Computed values

Task: estimate the r2SCAN+rVV10 result for triclinic C18H10F8 (P-1).
Answer: E_above_hull 262 meV atom⁻¹, cohesive energy E_c 5.20 eV/atom and ρ 1.73 g/cm^3

Task: estimate the r2SCAN meta-GGA result for tetragonal LiPaAsN (P4/nmm).
Answer: E_above_hull 0.0 meV atom⁻¹, cohesive energy E_c 5.42 eV/atom, ρ 8.18 g/cm^3 and E_form (SOC) -1.531 eV/atom

Q: What does r2SCAN meta-GGA give for TlAg2IF2 (P21/m)?
A: The E_above_hull is 28 meV atom⁻¹, the cohesive energy E_c is 2.92 eV/atom, the ρ is 7.27 g/cm^3 and the E_form (SOC) is -1.084 eV/atom.

Q: What does r2SCAN+rVV10 give for monoclinic AuIn5Se8 (C2)?
A: The E_above_hull is 25 meV atom⁻¹, the cohesive energy E_c is 3.34 eV/atom, the ρ is 5.92 g/cm^3 and the E_form (SOC) is -0.581 eV/atom.

Task: estimate the r2SCAN+rVV10 result for meridianiite (MgSO4·11H2O).
Answer: E_above_hull 2 meV atom⁻¹, cohesive energy E_c 3.78 eV/atom and ρ 1.57 g/cm^3

Q: What does r2SCAN+rVV10 give for monoclinic YAlSe3 (Pm)?
A: The E_above_hull is 25 meV atom⁻¹, the cohesive energy E_c is 4.81 eV/atom and the ρ is 4.22 g/cm^3.

Q: What does r2SCAN+U give for SrAgNiF6 (P21/c)?
A: The E_above_hull is 90 meV atom⁻¹ and the ρ is 4.93 g/cm^3.

Q: What does r2SCAN meta-GGA give for cubic PaCu5 (F-43m)?
A: The E_above_hull is 0.0 meV atom⁻¹, the cohesive energy E_c is 4.37 eV/atom, the ρ is 10.7 g/cm^3 and the E_form (SOC) is -0.087 eV/atom.

Task: estimate the r2SCAN+rVV10 result for monoclinic Na3Ca2TaSe6 (C2/m).
Answer: E_above_hull 16 meV atom⁻¹, cohesive energy E_c 4.24 eV/atom, ρ 4.60 g/cm^3 and E_form (SOC) -1.537 eV/atom

Task: estimate the r2SCAN+U result for tetragonal MgMnGaO4 (P4_122).
Answer: E_above_hull 10 meV atom⁻¹ and ρ 4.88 g/cm^3

Task: estimate the r2SCAN+U result for PbIn2CrF8 (P-1).
Answer: E_above_hull 78 meV atom⁻¹, ρ 5.73 g/cm^3 and E_form (SOC) -2.502 eV/atom

Task: estimate the r2SCAN meta-GGA result for trigonal K3NaTe2O8 (P-3m1).
Answer: E_above_hull 50 meV atom⁻¹, cohesive energy E_c 3.72 eV/atom, ρ 3.58 g/cm^3 and E_form (SOC) -1.500 eV/atom

Task: estimate the r2SCAN meta-GGA result for orthorhombic Ce(CN2)F (Cmcm).
Answer: E_above_hull 0.0 meV atom⁻¹, cohesive energy E_c 6.24 eV/atom and ρ 5.11 g/cm^3

Q: What does r2SCAN+U give for monoclinic NiAsO4·H2O (C2/c)?
A: The E_above_hull is 65 meV atom⁻¹ and the ρ is 4.02 g/cm^3.

Q: What does r2SCAN+U give for trigonal LiMnAlF6 (P-31c)?
A: The E_above_hull is 0.0 meV atom⁻¹ and the ρ is 3.53 g/cm^3.
In the lab, LiMnAlF6 (trigonal) shows a density of 3.45 g/cm³ (X-ray density).

Task: estimate the r2SCAN+U result for rhombohedral SrNiF6 (R-3).
Answer: E_above_hull 35 meV atom⁻¹ and ρ 4.03 g/cm^3

Q: What does r2SCAN+rVV10 give for triclinic C6H13Cl2NO2PtS (P-1)?
A: The E_above_hull is 299 meV atom⁻¹, the cohesive energy E_c is 4.07 eV/atom, the ρ is 2.57 g/cm^3 and the E_form (SOC) is -0.263 eV/atom.

Q: What does r2SCAN+rVV10 give for triclinic Gd6RhCl10 (P-1)?
A: The E_above_hull is 21 meV atom⁻¹, the cohesive energy E_c is 4.84 eV/atom and the ρ is 4.90 g/cm^3.

Q: What does r2SCAN+rVV10 give for Mn3GeS7 (P1)?
A: The E_above_hull is 109 meV atom⁻¹, the cohesive energy E_c is 3.91 eV/atom and the ρ is 3.38 g/cm^3.

Task: estimate the r2SCAN+rVV10 result for tetragonal PmTeCl (P4/nmm) (remark: 4f levels left out).
Answer: E_above_hull 0.0 meV atom⁻¹, ρ 6.41 g/cm^3 and E_form (SOC) -2.195 eV/atom

Task: estimate the r2SCAN meta-GGA result for monoclinic NaLiP2O6 (C2/c).
Answer: E_above_hull 15 meV atom⁻¹, cohesive energy E_c 5.06 eV/atom and ρ 2.73 g/cm^3

Q: What does r2SCAN+U give for monoclinic manganese(III) metaphosphate (Cc)?
A: The E_above_hull is 14 meV atom⁻¹ and the ρ is 2.98 g/cm^3.

Task: estimate the r2SCAN+rVV10 result for monoclinic C4H9NO4S (Pc).
Answer: E_above_hull 98 meV atom⁻¹, cohesive energy E_c 4.37 eV/atom and ρ 1.59 g/cm^3

Task: estimate the r2SCAN+rVV10 result for monoclinic Rb3K2AgBr6 (C2/m).
Answer: E_above_hull 42 meV atom⁻¹, cohesive energy E_c 3.06 eV/atom and ρ 3.66 g/cm^3